Simulation summary

Ca3Pd8Cu [R3m, No. 160]
functional: r2SCAN
main component Vzz of the EFG tensor at Cu: -0.81 ×10²¹ V/m²
η of the EFG at Cu: 0.00
abs(CQ) for Cu: 4.29 MHz
position of the highest-frequency peak in the copper NQR spectrum: 2.15 MHz

Y2PdPtAl4 [Amm2]
functional: r2SCAN
main component Vzz of the EFG tensor at Pd: 4.13 ×10²¹ V/m²
η of the EFG at Pd: 0.24
abs(CQ) for Pd: 65.9 MHz
position of the highest-frequency peak in the palladium NQR spectrum: 19.5 MHz

Sr2ZrO4 [Pbam, No. 55]
functional: r2SCAN
main component Vzz of the EFG tensor at Sr: -8.17 ×10²¹ V/m²
η of the EFG at Sr: 0.19
abs(CQ) for Sr: 60.2 MHz
position of the highest-frequency peak in the strontium NQR spectrum: 10.0 MHz
main component Vzz of the EFG tensor at Zr: 12.9 ×10²¹ V/m²
η of the EFG at Zr: 0.97

NiPtPoO6 [P4_2nm, No. 102]
functional: r²SCAN+U
main component Vzz of the EFG tensor at Ni: -0.72 ×10²¹ V/m²
η of the EFG at Ni: 0.72
abs(CQ) for Ni: 2.82 MHz
position of the highest-frequency peak in the nickel NQR spectrum: 1.52 MHz
main component Vzz of the EFG tensor at Po: 9.10 ×10²¹ V/m²
η of the EFG at Po: 0.61

NaCuZrTeSe2 [Cmcm, No. 63]
functional: r2SCAN
main component Vzz of the EFG tensor at Te: 2.65 ×10²¹ V/m²
η of the EFG at Te: 0.11
main component Vzz of the EFG tensor at Se: 7.74 ×10²¹ V/m²
η of the EFG at Se: 0.48

ZnGe2Br6 [C2/c, No. 15]
functional: r²SCAN+rVV10
main component Vzz of the EFG tensor at Zn: -0.78 ×10²¹ V/m²
η of the EFG at Zn: 0.72
abs(CQ) for Zn: 2.31 MHz
position of the highest-frequency peak in the zinc NQR spectrum: 0.640 MHz
main component Vzz of the EFG tensor at Ge: -5.24 ×10²¹ V/m²
η of the EFG at Ge: 0.23

Y2GaGe [Amm2, No. 38]
functional: r2SCAN
main component Vzz of the EFG tensor at Ga: -5.54 ×10²¹ V/m²
η of the EFG at Ga: 0.82
abs(CQ) for Ga: 22.9 MHz
position of the highest-frequency peak in the gallium NQR spectrum: 12.7 MHz
main component Vzz of the EFG tensor at Ge: -5.66 ×10²¹ V/m²
η of the EFG at Ge: 0.26

RbHoSe2 [R-3m, No. 166]
functional: r²SCAN+rVV10
main component Vzz of the EFG tensor at Rb: -5.78 ×10²¹ V/m²
η of the EFG at Rb: 0.00
abs(CQ) for Rb: 18.7 MHz
position of the highest-frequency peak in the rubidium NQR spectrum: 9.33 MHz
main component Vzz of the EFG tensor at Se: -0.26 ×10²¹ V/m²
η of the EFG at Se: 0.00

CaPd3Pt2 [P6/mmm]
functional: r2SCAN
main component Vzz of the EFG tensor at Ca: 3.55 ×10²¹ V/m²
η of the EFG at Ca: 0.00
abs(CQ) for Ca: 3.51 MHz
position of the highest-frequency peak in the calcium NQR spectrum: 0.751 MHz

Sr3Zn4In2 [C2/m, No. 12]
functional: r2SCAN
main component Vzz of the EFG tensor at In: 13.2 ×10²¹ V/m²
η of the EFG at In: 0.45
abs(CQ) for In: 247 MHz
position of the highest-frequency peak in the indium NQR spectrum: 40.5 MHz

Co2VGe [P6_3/mmc, No. 194]
functional: r2SCAN
main component Vzz of the EFG tensor at Co: -2.53 ×10²¹ V/m²
η of the EFG at Co: 0.09
abs(CQ) for Co: 25.7 MHz
position of the highest-frequency peak in the cobalt NQR spectrum: 5.50 MHz
main component Vzz of the EFG tensor at V: -3.65 ×10²¹ V/m²
η of the EFG at V: 0.23

Pb3(IO3)2Cl4 [C2/c, No. 15]
functional: r2SCAN
main component Vzz of the EFG tensor at I: -52.5 ×10²¹ V/m²
η of the EFG at I: 0.02
abs(CQ) for I: 874 MHz
position of the highest-frequency peak in the iodine NQR spectrum: 262 MHz

MgHfZn11 [C2/m, No. 12]
functional: r2SCAN
main component Vzz of the EFG tensor at Mg: 1.01 ×10²¹ V/m²
η of the EFG at Mg: 0.47
abs(CQ) for Mg: 4.86 MHz
position of the highest-frequency peak in the magnesium NQR spectrum: 1.40 MHz
main component Vzz of the EFG tensor at Hf: -4.48 ×10²¹ V/m²
η of the EFG at Hf: 0.92

Cs2Ag2TiTe4 [C222]
functional: r²SCAN+rVV10
main component Vzz of the EFG tensor at Cs: -4.07 ×10²¹ V/m²
η of the EFG at Cs: 0.44
abs(CQ) for Cs: 0.337 MHz
position of the highest-frequency peak in the cesium NQR spectrum: 0.071 MHz
main component Vzz of the EFG tensor at Ti: -1.08 ×10²¹ V/m²
η of the EFG at Ti: 0.03

Ba2ThUS6 [P2_1/c, No. 14]
functional: r²SCAN+rVV10
main component Vzz of the EFG tensor at Ba: -5.00 ×10²¹ V/m²
η of the EFG at Ba: 0.15
abs(CQ) for Ba: 28.5 MHz
position of the highest-frequency peak in the barium NQR spectrum: 14.3 MHz
main component Vzz of the EFG tensor at Th: -4.32 ×10²¹ V/m²
η of the EFG at Th: 0.90

ScZrFeNi [P4mm, No. 99]
functional: r2SCAN
main component Vzz of the EFG tensor at Sc: -0.14 ×10²¹ V/m²
η of the EFG at Sc: 0.00
abs(CQ) for Sc: 0.722 MHz
position of the highest-frequency peak in the scandium NQR spectrum: 0.155 MHz
main component Vzz of the EFG tensor at Zr: 2.62 ×10²¹ V/m²
η of the EFG at Zr: 0.00

Ba2RhPdGe [P4/nmm]
functional: r2SCAN
main component Vzz of the EFG tensor at Ge: -1.10 ×10²¹ V/m²
η of the EFG at Ge: 0.00
abs(CQ) for Ge: 5.19 MHz
position of the highest-frequency peak in the germanium NQR spectrum: 0.866 MHz

Fe(NH3)3F3 [P21/c]
functional: r²SCAN+U+rVV10
main component Vzz of the EFG tensor at Fe: -0.36 ×10²¹ V/m²
η of the EFG at Fe: 0.79

CeHf7O16 [P1, No. 1]
functional: r2SCAN
main component Vzz of the EFG tensor at Ce: -10.6 ×10²¹ V/m²
η of the EFG at Ce: 0.80

Sr2AgAu6Al [C2/m, No. 12]
functional: r2SCAN
main component Vzz of the EFG tensor at Al: -2.58 ×10²¹ V/m²
η of the EFG at Al: 0.26
abs(CQ) for Al: 9.14 MHz
position of the highest-frequency peak in the aluminum NQR spectrum: 2.70 MHz

Sr8Pd2In [C2/m, No. 12]
functional: r2SCAN
main component Vzz of the EFG tensor at Pd: -2.01 ×10²¹ V/m²
η of the EFG at Pd: 0.26
abs(CQ) for Pd: 32.1 MHz
position of the highest-frequency peak in the palladium NQR spectrum: 9.51 MHz
main component Vzz of the EFG tensor at In: 0.98 ×10²¹ V/m²
η of the EFG at In: 0.19

WPt12In3 [P4/mmm, No. 123]
functional: r2SCAN
main component Vzz of the EFG tensor at W: 3.15 ×10²¹ V/m²
η of the EFG at W: 0.00

LaRhPdSn [P-3m1, No. 164]
functional: r2SCAN
main component Vzz of the EFG tensor at La: -9.54 ×10²¹ V/m²
η of the EFG at La: 0.00
abs(CQ) for La: 47.5 MHz
position of the highest-frequency peak in the lanthanum NQR spectrum: 10.2 MHz
main component Vzz of the EFG tensor at Rh: 5.60 ×10²¹ V/m²
η of the EFG at Rh: 0.00

K2CdGe2O6 [C222_1, No. 20]
functional: r2SCAN
main component Vzz of the EFG tensor at K: 2.78 ×10²¹ V/m²
η of the EFG at K: 0.93
abs(CQ) for K: 4.05 MHz
position of the highest-frequency peak in the potassium NQR spectrum: 2.30 MHz
main component Vzz of the EFG tensor at Cd: 8.13 ×10²¹ V/m²
η of the EFG at Cd: 0.04

Sr2BN2Cl [Pnma, No. 62]
functional: r2SCAN
main component Vzz of the EFG tensor at B: -3.53 ×10²¹ V/m²
η of the EFG at B: 0.03
abs(CQ) for B: 3.46 MHz
position of the highest-frequency peak in the boron NQR spectrum: 1.73 MHz
main component Vzz of the EFG tensor at Cl: -1.69 ×10²¹ V/m²
η of the EFG at Cl: 0.74

Rb3VF6 [C2/m, No. 12]
functional: r²SCAN+U
main component Vzz of the EFG tensor at V: 8.39 ×10²¹ V/m²
η of the EFG at V: 0.28
abs(CQ) for V: 10.5 MHz
position of the highest-frequency peak in the vanadium NQR spectrum: 2.24 MHz

CaCoRhB2 [I-4m2, No. 119]
functional: r2SCAN
main component Vzz of the EFG tensor at Ca: -3.54 ×10²¹ V/m²
η of the EFG at Ca: 0.00
abs(CQ) for Ca: 3.50 MHz
position of the highest-frequency peak in the calcium NQR spectrum: 0.749 MHz
main component Vzz of the EFG tensor at Co: 1.58 ×10²¹ V/m²
η of the EFG at Co: 0.00

Y2Ni2Zn [C2/c]
functional: r2SCAN
main component Vzz of the EFG tensor at Zn: -3.67 ×10²¹ V/m²
η of the EFG at Zn: 0.28
abs(CQ) for Zn: 10.8 MHz
position of the highest-frequency peak in the zinc NQR spectrum: 3.20 MHz

Fe2NiB2 [P4/mbm, No. 127]
functional: r2SCAN
main component Vzz of the EFG tensor at B: -0.27 ×10²¹ V/m²
η of the EFG at B: 0.31
abs(CQ) for B: 0.267 MHz
position of the highest-frequency peak in the boron NQR spectrum: 0.136 MHz

Mn3FeN4 [I-42m, No. 121]
functional: r2SCAN
main component Vzz of the EFG tensor at Fe: 0.18 ×10²¹ V/m²
η of the EFG at Fe: 0.00
main component Vzz of the EFG tensor at N: -1.22 ×10²¹ V/m²
η of the EFG at N: 0.06
abs(CQ) for N: 0.605 MHz
position of the highest-frequency peak in the nitrogen NQR spectrum: 0.463 MHz

Rb3Eu(PO4)2 [P-3m1, No. 164]
functional: r2SCAN
main component Vzz of the EFG tensor at P: -2.54 ×10²¹ V/m²
η of the EFG at P: 0.00

LaMoRuP2 [I-4m2, No. 119]
functional: r2SCAN
main component Vzz of the EFG tensor at P: -4.19 ×10²¹ V/m²
η of the EFG at P: 0.90